DFT results

## glassy Hf0.71Ta0.29Ox
r2SCAN+rVV10 results
remark: a learned potential made the glass
vibrational contribution to the entropy at 300 K: 2.43 k_B per atom
vibrational zero-point energy: 69.2 meV/atom

## glassy AlMgOx (Al:Mg = 91:9)
r2SCAN+rVV10 results
remark: a learned potential made the glass
vibrational contribution to the entropy at 300 K: 1.58 k_B per atom
vibrational zero-point energy: 90.1 meV/atom

## Ti6O in P-31c, #163, -1% isotropic strain within the (0001) plane
PBEsol+DMFT results
Sommerfeld coefficient γ: 11.809 mJ/(mol K²)

## RbDyO2 in R-3m, #166
DFT (r2SCAN) results
Cv (T = 50 K): 24.0 J/(mol K)
Cv (T = 100 K): 48.4 J/(mol K)
Cv (T = 200 K): 76.4 J/(mol K)
Cv (T = 298 K): 87.2 J/(mol K)
Cv (T = 600 K): 96.4 J/(mol K)
Cv (T = 1000 K): 98.4 J/(mol K)

## Ti2W3Si4 in P21/c, #14
DFT (r2SCAN) results
energy above the hull (EAH): 75 meV/atom
cohesive energy (E_coh): 6.19 eV atom⁻¹
D(EF): 0.58 per eV per atom
bare Sommerfeld coefficient: 12.24 mJ/(mol K²)
D_calc: 9.55 g/cm^3
SOC-corrected formation energy: -0.404 eV atom⁻¹

## Rb2Cu3NiF12 in R-3m, #166
r2SCAN+U results
energy above the hull (EAH): 0.0 meV/atom
D(EF): 0.26 per eV per atom
bare Sommerfeld coefficient: 11.0 mJ/(mol K²)
D_calc: 4.16 g/cm^3

## FeNiRuAl in F-43m, #216
DFT (r2SCAN) results
energy above the hull (EAH): 24 meV/atom
cohesive energy (E_coh): 5.21 eV atom⁻¹
D(EF): 0.56 per eV per atom
bare Sommerfeld coefficient: 5.28 mJ/(mol K²)
D_calc: 8.04 g/cm^3

## La2In5Ga in Amm2, #38
DFT (r2SCAN) results
energy above the hull (EAH): 28 meV/atom
cohesive energy (E_coh): 3.42 eV atom⁻¹
D(EF): 0.34 per eV per atom
bare Sommerfeld coefficient: 6.40 mJ/(mol K²)
D_calc: 7.28 g/cm^3

## MgAg7Zn2Sb2 in Cmmm, #65
DFT (r2SCAN) results
energy above the hull (EAH): 120 meV/atom
cohesive energy (E_coh): 2.47 eV atom⁻¹
D(EF): 0.28 per eV per atom
bare Sommerfeld coefficient: 7.9 mJ/(mol K²)
D_calc: 8.48 g/cm^3
SOC-corrected formation energy: 0.020 eV atom⁻¹

## Ni13Ga9 with 1/13 substitution of Ni atoms by Cu
DFT (r2SCAN) results
(V_compound − V_elements)/V_elements: -14.8 %
formation energy (E_form): -0.364 eV/atom
ΔE vs. competing phases: 0.00025 eV/atom

## GeSi2As3 in C2/m, #12
r2SCAN+rVV10 results
vibrational entropy at 50 K: 18.6 J/(mol K)
vibrational entropy at 100 K: 55.8 J/(mol K)
vibrational entropy at 200 K: 123.0 J/(mol K)
vibrational entropy at 298 K: 172.8 J/(mol K)
vibrational entropy at 600 K: 270.6 J/(mol K)
vibrational entropy at 1000 K: 345.0 J/(mol K)

## Hf3Ni3Sb4 in I-43d
r2SCAN, quasi-harmonic to first order, at constant pressure, with the electrons' part, if any results
r2SCAN-calculated heat capacity Cp at 300 K: 242 J/(mol K)

## LiPd4P2 in Cmmm, #65
DFT (r2SCAN) results
energy above the hull (EAH): 25 meV/atom
cohesive energy (E_coh): 4.11 eV atom⁻¹
D(EF): 0.32 per eV per atom
bare Sommerfeld coefficient: 5.32 mJ/(mol K²)
D_calc: 7.70 g/cm^3

## Sc6SnAs2S3 in C2/m
DFT (r2SCAN) results
energy above the hull (EAH): 63 meV/atom
cohesive energy (E_coh): 5.17 eV atom⁻¹
D(EF): 0.37 per eV per atom
bare Sommerfeld coefficient: 10.4 mJ/(mol K²)
D_calc: 4.40 g/cm^3
SOC-corrected formation energy: -1.672 eV atom⁻¹

## L10 PtCd
DFT (r2SCAN) results
energy above the hull (EAH): 0.0 meV/atom
cohesive energy (E_coh): 3.78 eV atom⁻¹
D(EF): 0.26 per eV per atom
bare Sommerfeld coefficient: 1.20 mJ/(mol K²)
D_calc: 15 g/cm^3
SOC-corrected formation energy: -0.364 eV atom⁻¹

## Sr2Zn15In2 in R-3m, #166
DFT (r2SCAN) results
energy above the hull (EAH): 86 meV/atom
cohesive energy (E_coh): 1.79 eV atom⁻¹
D(EF): 0.22 per eV per atom
bare Sommerfeld coefficient: 9.7 mJ/(mol K²)
D_calc: 6.95 g/cm^3